Within DFT-r2SCAN, trigonal AuAcAsH [P3m1] is found to have a number of electrons in occupied 6d states per Ac atom of 2.1, a number of electrons in occupied 5f states per Ac atom of 0.5, a VBM-referenced center of mass of the occupied Ac 5f partial DOS of -3.33 eV, a number of electrons in occupied 5d states per Au atom of 9.6, a VBM-referenced center of mass of the occupied Au 5d partial DOS of -5.08 eV and a number of electrons in occupied 4s states per As atom of 1.6.
monoclinic CrRbP₂SeS₆ [C2] was studied in r2SCAN+rVV10, where its number of electrons in occupied 4p states per Rb atom equals 6.0, its VBM-referenced center of mass of the occupied Rb 4p partial DOS equals -10.16 eV, its number of electrons in occupied 3d states per Cr atom equals 4.7, its VBM-referenced center of mass of the occupied Cr 3d partial DOS equals -1.79 eV, its number of electrons in occupied 3p states per P atom equals 2.8 and its number of electrons in occupied 4p states per Se atom equals 4.3.
monoclinic Sn₇Ag₄Sr₃ [C2/m] was studied in DFT-r2SCAN, where its number of electrons in occupied 4d states per Ag atom equals 9.8, its occupied Ag 4d band center relative to the Fermi level equals -5.20 eV, its number of electrons in occupied 5s states per Sn atom equals 1.6, its occupied Sn 5s band center relative to the Fermi level equals -7.22 eV, its number of electrons in occupied 5p states per Sn atom equals 3.1 and its occupied Sn 5p band center relative to the Fermi level equals -2.69 eV.
triclinic Hg₂CuKBr₆ [P1] was studied in r2SCAN+rVV10, where its number of electrons in occupied 4p states per Br atom equals 5.5 and its VBM-referenced center of mass of the occupied Br 4p partial DOS equals -3.02 eV.